LaAu(CO3)2 (C2/c) was studied in r2SCAN meta-GGA, where its volume of the unit cell (40 atoms) equals 578.4 Å³ and its volume per atom equals 14.46 Å³. Within DFT (PBEsol), rhombohedral LaFeO₃ (lanthanum iron oxide) (R3̄c) is found to have a unit cell volume (hexagonal axes, Z = 6) of 335.8 Å³. monoclinic SrSnVO₅ (strontium tin vanadium oxide) (C2/c) was studied in r2SCAN+U, where its volume of the unit cell (Z = 4) equals 441.0 Å³ and its volume per atom equals 13.78 Å³. Within r2SCAN+D3(BJ), trigonal Ga₂TeSe (P3m1) is found to have a unit cell volume of 218.9 Å³ and a number of formula units Z of 2. Within rev-vdW-DF2, monoclinic Pb₂Sn₂HgSe₅ (lead tin mercury selenide) (Cm) is found to have a cell volume of 584.0 Å³ and a number of atoms in the cell of 20. Within DFT (PBEsol), triclinic Na₂HgGeTeSSe₂ (P1) is found to have a unit cell volume of 212.6 Å³ and a number of formula units Z of 1. tetragonal ZrTiN₂ (zirconium titanium nitride) (P4/mmm) was studied in PET-OMat-S (machine-learned potential), where its cell volume V equals 44.09 Å³ and its number of formula units Z equals 1. triclinic Ga₆As₄PSb (P1) was studied in DFT (PBEsol), where its volume of the unit cell equals 280.5 Å³, its number of formula units Z equals 1 and its volume per atom equals 23.37 Å³. TiOCl (Pmmn) was studied in rVV10, where its volume of the conventional unit cell (Z = 2) equals 98.28 Å³. monoclinic BSe (C2/m) was studied in r2SCAN+rVV10, where its unit cell volume (Z = 12) equals 399.1 Å³. Within SevenNet-0 (machine-learned potential), orthorhombic Ga₄As₃Bi (Pmm2) is found to have a volume of the unit cell (Z = 1) of 206.4 Å³. orthorhombic ScGa₂InN₄ (scandium gallium indium nitride) (Cmmm) was studied in MACE-MPA-0 (machine-learned potential), where its cell volume equals 179.4 Å³ and its number of atoms in the cell equals 16. LaB6 (Pm-3m) was studied in r2SCAN0, where its conventional cell volume equals 70.98 Å³, its number of formula units Z equals 1 and its volume per atom equals 10.14 Å³. tetragonal Ge₅Si (I4̄m2) was studied in DFT (PBE), where its volume of the conventional unit cell (Z = 2) equals 281.2 Å³ and its volume per atom equals 23.43 Å³. Within DFT (PBE), orthorhombic CaRhSn₂ intermetallic (Cmcm) is found to have a unit cell volume of 364.6 Å³ and a number of atoms in the cell of 16. Within DFT (PBEsol), orthorhombic MnFe₅PtCo intermetallic (Amm2) is found to have a conventional cell volume of 189.1 Å³ and a number of formula units Z of 2. trigonal HgZnS₂ (mercury zinc sulfide) (P3m1) was studied in DFT (PBE), where its cell volume V equals 93.68 Å³ and its number of formula units Z equals 1. monoclinic K₂BaCd₂Te₄ (potassium barium cadmium telluride) (C2/m) was studied in SevenNet-0 (machine-learned potential), where its volume of the conventional unit cell (Z = 2) equals 715.7 Å³ and its volume per atom equals 39.76 Å³. Within WC, Pd2CuSn4 (R-3m) is found to have a unit-cell volume (hexagonal axes) of 438.2 Å³ and a number of formula units Z of 3. Within r2SCAN+rVV10, cubic Tl₂GeBr₆ (Fm3̄m) is found to have a cell volume V (36 atoms) of 1054 Å³. Within r2SCAN+D4, CdI2-type MgI₂ is found to have a cell volume V (3 atoms) of 104.8 Å³. Within r2SCAN meta-GGA, monoclinic LaScTa₂O₈ (lanthanum scandium tantalum oxide) (C2) is found to have a volume of the unit cell of 298.0 Å³ and a number of atoms in the cell of 24. Within DFT (PBEsol), orthorhombic Zr₂N₂Te (Immm) is found to have a volume of the unit cell (Z = 2) of 191.1 Å³ and a volume per atom of 19.11 Å³. orthorhombic Pb₂Sn₂SeS₂Te (Amm2) was studied in r2SCAN+rVV10, where its cell volume V equals 436.9 Å³ and its number of atoms in the cell equals 16. Within HSE06+D3, orthorhombic BiNO₂F₆ (Cmmm) (remark: doubtful: two programs disagree under rev-vdW-DF2) is found to have a unit-cell volume of 295.2 Å³ and a number of atoms in the cell of 20. Within r2SCAN meta-GGA, trigonal VFeSb₂ (vanadium iron antimonide) (P3̄m1) is found to have a unit-cell volume (Z = 1) of 79.36 Å³. Within r2SCAN+U, BaMnTaO5 (C2/m) is found to have a unit cell volume (Z = 8) of 853.1 Å³. Within r2SCAN meta-GGA, ZrAg3Si (P4/m) is found to have a volume of the unit cell (Z = 4) of 370.2 Å³. Within r2SCAN meta-GGA, tetragonal Pd₇CuSb₂ (palladium copper antimonide) (I4/mmm) is found to have a unit cell volume (Z = 2) of 343.4 Å³ and a volume per atom of 17.17 Å³. monoclinic Y₄Te₃Se₄ (C2/m) was studied in TM, where its cell volume equals 642.8 Å³, its number of formula units Z equals 2 and its volume per atom equals 29.22 Å³. orthorhombic NbVAl intermetallic (Imma) was studied in r2SCAN meta-GGA, where its unit cell volume equals 187.8 Å³, its number of formula units Z equals 4 and its volume per atom equals 15.65 Å³. trigonal GaAlBAs₃ (P3m1) was studied in r2SCAN meta-GGA, where its unit cell volume equals 118.9 Å³ and its number of atoms in the cell equals 6.